Calculations on Ba2CuAsP (space group Pmmn) with r2SCAN+rVV10 (remark: elastically unstable) yield a crystal density of 5.17 g/cc. With r2SCAN meta-GGA, we obtain for CeNiP2 (space group I-4m2) a D(EF) of 0.51 per eV per atom. With HSE06 hybrid DFT, we obtain for a neutral Co interstitial in NbCo2Te3 (space group P21/m) (24-atom cell, from the pure elements) (remark: doubtful: it includes the strain energy of another functional's geometry) a formation energy of 0.1 eV. With r2SCAN meta-GGA, we obtain for CsErP4O12 (space group P21/c) a mean Bader basin volume V_Bader of Cs of 34.1 Å3, a mean Bader basin volume V_Bader of Er of 12.3 Å3, a mean Bader basin volume V_Bader of P of 2.9 Å3 and a mean Bader basin volume V_Bader of O of 15.2 Å3. With r2SCAN+rVV10, we obtain for Sr2GaSnBi (space group Pmmn) an elastic stiffness C11 of 71.7 GPa, an elastic stiffness C12 of 24.7 GPa, an elastic stiffness C13 of 20.8 GPa, an elastic stiffness C22 of 52.7 GPa, an elastic stiffness C23 of 23.0 GPa and an elastic stiffness C33 of 60.9 GPa. With r2SCAN meta-GGA, we obtain for MgCdZn2S4 (space group Amm2) a volume per atom of 22 Å³ per atom. Calculations on Ag3Sn (space group Imm2) with r2SCAN meta-GGA yield an ωp (E ∥ a) of 7.3 eV, a plasma energy ħω_p in the b direction of 7.0 eV and a c-axis plasma frequency of 7.4 eV. With r2SCAN meta-GGA, we obtain for SrAu4Si2 (space group Cmmm) a dip position in the reflection spectrum of 660 nm and a reflectivity at the dip of 48 %. With r2SCAN meta-GGA, we obtain for La3(TeO6)(BO3) (space group P63) (at 600 K) a lattice contribution to the thermal conductivity parallel to a of 1.4 W/m·K, a phonon thermal conductivity along b of 1.4 W/m·K and a lattice part of the thermal conductivity along c of 1.8 W/m·K. With r2SCAN meta-GGA, we obtain for Ba4PoTe3 (space group Pm-3m) a lowest q = 0 optical phonon frequency ν_opt (minus sign if imaginary) of 38.23 cm-1, an average electronic part of the relative permittivity of 5.477, a polarization-averaged long-wavelength refractive index of 2.340 and a ne − no of 0.000. Calculations on a-GeTeSe (atomic ratio Ge:Te:Se = 25:15:60) with r2SCAN+rVV10 (remark: a learned potential made the glass; this method failed its lab check; its conductivities tend to be low) yield a κAF(100 K) of 0.120 W/m·K, a κAF(150 K) of 0.127 W/m·K, a κAF(200 K) of 0.130 W/m·K, a κAF(250 K) of 0.132 W/m·K, a κAF(400 K) of 0.134 W/m·K and a κAF(500 K) of 0.134 W/m·K. With r2SCAN meta-GGA, we obtain for CrNi4 (space group I4/m) a bulk elastic modulus of 200 GPa. With r2SCAN meta-GGA, we obtain for ordered Nb3In0.25Al0.75 (space group Pmmm) (+1.5% uniaxial strain along [010], other dimensions held) (remark: doubtful: the average over energy may be far from the value at the Fermi level itself, and can even change the other way) a DOS within ~0.4 eV of EF of 1.126 states/eV per atom. With r2SCAN+rVV10, we obtain for C24H24FeN6O2Se2 (space group P-1) a local magnetic moment on Fe of 3.43 μB. With r2SCAN shifted to the HSE06 gap, we obtain for CeAg3F7 (space group Cm) a long-wavelength limit of the optical refractive index n∞ of 1.78, a high-frequency relative permittivity of 3.18, a real refractive index (589 nm) of 1.96, a long-wavelength birefringence of 0.054, a Δn(589 nm) of 0.117 and a threshold energy for direct absorption of 1 per micrometer of 2.43 eV. Calculations on pyrochlore Sc2Si2O7 (space group Fd-3m) with HSE06 hybrid DFT yield a computed energy band gap of 5.7 eV. With r2SCAN meta-GGA, we obtain for In6Al2N4AsP3 (space group Cm) a crystal density of 4.752 g/cc, a ⟨dNN⟩ of 2.154 angstrom, a lattice parameter along the a axis of 12.38 angstrom, a length of lattice vector b of 7.502 angstrom, a lattice parameter c of 8.946 angstrom and a cell angle beta (conventional cell) of 125.6 °. With r2SCAN+U+rVV10, we obtain for NiSbO2Cl (space group P21/m) an occupation n_2p per O atom of 5.1, an O 2p-band center vs. VBM (occupied states) of -3.91 eV, an occupation n_3p per Cl atom of 5.6 and a Cl 3p-band center vs. VBM (occupied states) of -2.45 eV. With r2SCAN meta-GGA, we obtain for Ba4AgSn (space group C2/c) a local magnetic moment on Ag of 0.08 μB. With r2SCAN meta-GGA, we obtain for Zr3Ti6SbO20 (space group P2) a crystal density of 5.15 g/cc and an energy relative to competing phases of 26 meV per atom. Calculations on Rb3SnBiSb2 (space group Cm) with r2SCAN+rVV10 yield an occupation n_4p per Rb atom of 6.0, an occupied Rb 4p band center relative to the Fermi level of -12.63 eV, an occupation n_5s per Sn atom of 1.6, an occupied Sn 5s band center relative to the Fermi level of -6.90 eV, an occupation n_5p per Sn atom of 2.6 and an occupied Sn 5p band center relative to the Fermi level of -2.41 eV. Calculations on Co2PtAl4 (space group R-3m) with LAK yield a DOS within ~0.2 eV of EF of 0.391 states/eV per atom. With r2SCAN+rVV10, we obtain for C6H16MgO8 (space group P21/c) a ΔEf of -0.9 eV/atom. With r2SCAN meta-GGA, we obtain for Pd3Sn2P (space group Cmc21) a bare Drude plasma energy of 3.75 eV, a smallest principal value of unscreened ħω_p of 3.64 eV, a lowest plasmon energy of 16.39 eV, a −Re(ε)/Im(ε) at a wavelength of 633 nm of 0.18, a solar energy absorption of an opaque layer of 39 % and a fraction of daylight transmitted by a 10-nm-thick film of 21 %.